r2SCAN+rVV10 gives VYLi2N3 in C2/m, No. 12 a ρ of 3.90 g cm⁻³ and a cohesive energy (E_coh) of 5.05 eV/atom.

phonons alone in r2SCAN, at 300 K predicts that La2C2I in C2/c, No. 15 has an electron mean free path at room temperature of 5.5 nm.

r²SCAN gives NiYb2H in Cmcm, No. 63 (remark: the magnetic order is undecided) a magnetic moment per atom of 0.1 μB per atom.

r2SCAN+D4 predicts that ThAsI in R-3m, No. 166 has a formation energy per atom of -1.4 eV/atom.

GGA-PBEsol gives WHfC2 in P-3m1, No. 164 a mean density of states in a window of roughly ±0.2 eV centred on EF of 0.422 states/eV per atom, an average band velocity magnitude at EF of 3.940 10⁵ m/s, a directionally averaged bare plasma frequency of 4.017 eV, an in-plane Drude plasma frequency of 3.933 eV, an unscreened plasma frequency along c of 4.179 eV and a direction-averaged resistivity scaling figure of merit (ρ0λ) of 12.75 10⁻¹⁶ Ω m².

rev-vdW-DF2 gives a nanosheet of Sb2OS2 in C2/m, No. 12 (2L) an energy of cleavage of 0.4 J/m2.

GGA-PBEsol predicts that ordered Cd0.5Hg0.5S in P-4m2, No. 115 has a G_Hill of 16.62 GPa, a Young's modulus (Voigt–Reuss–Hill average) of 45.71 GPa, a second-order elastic constant C11 of 89.68 GPa, a second-order elastic constant C12 of 38.88 GPa and a second-order elastic constant C13 of 54.80 GPa.

r2SCAN+rVV10 predicts that MgCl2O4 in P-1, No. 2 has a cell volume per atom of 14 Å^3/atom.